{"compound": "CoO2", "space_group": "Pnnm, No. 58", "method": "r²SCAN+U", "crystal density [g/cm³]": 6.03, "energy relative to competing phases [meV per atom]": 128, "D(E_F) [per eV per atom]": 0.02}
{"compound": "Co5Ni", "space_group": "P4/mmm, No. 123", "method": "DFT-r2SCAN", "crystal density [g/cm³]": 8.93, "energy relative to competing phases [meV per atom]": 46, "cohesive energy (E_coh) [eV/atom]": 4.68, "D(E_F) [per eV per atom]": 0.98}
{"compound": "FeF4", "space_group": "P21/c, No. 14", "method": "r²SCAN+U", "crystal density [g/cm³]": 3.50}
{"compound": "HfNbB2", "space_group": "R-3m", "method": "DFT-PBEsol", "crystal density [g/cm³]": 9.523, "mean NN distance [Å]": 2.318, "unit-cell parameter a [Å]": 3.298, "unit-cell edge length c [Å]": 16.28, "average B-site bond length (6 nearest neighbors) [Å]": 2.338}
{"compound": "Na2(N3)Br", "space_group": "P21/c, No. 14", "method": "r²SCAN+rVV10", "crystal density [g/cm³]": 2.59, "energy relative to competing phases [meV per atom]": 40, "cohesive energy (E_coh) [eV/atom]": 3.70}
{"compound": "CoRh2Se4", "space_group": "Fd-3m, No. 227", "method": "DFT-r2SCAN", "crystal density [g/cm³]": 7.01, "energy relative to competing phases [meV per atom]": -22, "cohesive energy (E_coh) [eV/atom]": 4.15}
{"compound": "ScMo2N4", "space_group": "Pnnm, No. 58", "method": "DFT-r2SCAN", "crystal density [g/cm³]": 6.15, "cohesive energy (E_coh) [eV/atom]": 5.94, "D(E_F) [per eV per atom]": 0.28}
{"compound": "CsSnF3", "space_group": "R3m, No. 160", "method": "r²SCAN+rVV10", "crystal density [g/cm³]": 4.69, "cohesive energy (E_coh) [eV/atom]": 4.08}